First-principles data

| Formula | Symmetry | Case | Functional | Remark | Result | expt. |
|---|---|---|---|---|---|---|
| Ru2Ge3 | P-4c2 | at 3 GPa | HSE | - | computed band gap Eg 0.8 eV | Ru2Ge3 (high-temperature, P-4c2) at ambient pressure: band gap = 0.34 eV (thermal gap) |
| Th3N4 | R-3m | at 600 K | r²SCAN | - | lattice thermal conductivity κL 2.8 W m-1 K-1; kL (no isotope scattering) 2.8 W m-1 K-1; lattice thermal conductivity at a crystallite size of 100 nm 2.2 W m-1 K-1; lattice thermal diffusivity (D_lat) 1.2 mm²/s; constant-volume heat capacity 2.32 MJ/(m³ K); heat-capacity-weighted anharmonic linewidth (% of frequency) 7.6 | - |
| CaGeTe2 | Pm | - | r2SCAN+rVV10 | - | energy above hull (E_hull) 47 meV/atom; atomisation energy per atom 3.77 eV/atom; D_calc 5.01 g cm⁻³; ΔEf with SOC -0.943 eV/atom | - |
| LuTaS4 | P2/m | - | HSE06+D3(BJ) | - | computed lowest direct bandgap 0.614 eV; arithmetic mean of the Voigt and Reuss shear moduli 33.70 GPa; isotropic Young's modulus in the Voigt–Reuss–Hill (VRH) scheme 81.00 GPa; Voigt-Reuss-Hill Poisson ratio ν_VRH 0.202 | - |
| defect chalcopyrite CdGa2S4 | I-4 | - | r²SCAN | - | lattice contribution to the thermal conductivity at 300 K, maximized over direction (Boltzmann equation, r2SCAN functional) 7.27 W m-1 K-1 | - |
| melt-quenched amorphous Ge0.34Te0.3Ga0.2Se0.16 | - | - | r2SCAN+rVV10 | a learned potential made the glass | site-averaged Ga Born charge 2.35 e; site-averaged Ge Born charge 1.23 e; site-averaged Se Born charge -2.28 e; site-averaged Te Born charge -1.74 e | - |
| Bi2Cu5B4O14 | P-1 | - | r²SCAN | - | shear elastic modulus 32.8 GPa; tensile modulus 84.0 GPa; Poisson coefficient 0.28; D_calc 5.58 g cm⁻³; bulk modulus (K) 54.2 GPa; universal anisotropy 3.4 | - |
| Sn3W(PO4)6 | R3 | - | r²SCAN | - | bulk-to-shear modulus ratio 1.43; longitudinal wave speed cL 5.34 km/s; S-wave velocity VS 3.21 km/s; mean acoustic wave velocity 3.56 km/s; Debye temperature TD 441 K; κL,min 1.1 W m-1 K-1 | - |
| Pb4Hf3O10 | I4/mmm | - | MACE-MPA-0 (machine-learned potential) | - | lowest optical phonon frequency at Γ (imaginary shown as negative) -96.27 cm^-1 | - |
| C6H2O2F4 | P21/c | - | r2SCAN+rVV10 | - | incompressibility 19 GPa | - |
| Sc2Mg2Au3 | R-3m | - | r²SCAN | - | EFG Vzz (Sc) -2.34 ×10²¹ V/m²; EFG asymmetry parameter η at the Sc site 0.00; absolute value of the nuclear quadrupole coupling constant of scandium 12.5 MHz; highest pure quadrupole resonance frequency of scandium 2.67 MHz; EFG Vzz (Mg) 0.94 ×10²¹ V/m²; EFG asymmetry parameter η at the Mg site 0.00 | - |
| ordered Mg0.5Zn0.5Te | Pmn21 | hole carriers | HSE06 with spin–orbit coupling | - | thermoelectric power at 300 K and a carrier density of 1e+18 cm⁻³ 484 μV K⁻¹; thermoelectric power at 300 K and a carrier density of 1e+19 cm⁻³ 293 μV K⁻¹; thermoelectric power at 300 K and a carrier density of 1e+20 cm⁻³ 129 μV K⁻¹; thermoelectric power at 300 K and a carrier density of 1e+21 cm⁻³ 33 μV K⁻¹ | - |
| SrB12H12 | P31c | - | r²SCAN | signs depend on the cell's orientation | SHG tensor component d33 3.51 pm/V; SHG tensor component d31 -1.72 pm/V; SHG tensor component d11 0.10 pm/V | - |
| InP | - | point defect Zn_In | HSE | shallow levels aren't counted | charge state stable across the entire band gap -1 e | - |
| 2Ha-TaSe2 | - | - | r2SCAN+D3(BJ) | - | lattice constant a 3.447 Å; unit cell dimension c 12.97 Å; D_calc 8.428 g cm⁻³; mean nearest-neighbor separation 2.591 Å; smallest first-neighbour distance of selenium 2.591 Å; longest Se bond length in the first coordination shell 2.591 Å | a = 3.436 Å (2H (C27)), density = 8.66 g/cm³ (2H) |
| Tl4VCl7 | C2/m | - | r2SCAN+U+rVV10 | - | maximum sphere-projected spin moment 1.76 μB | - |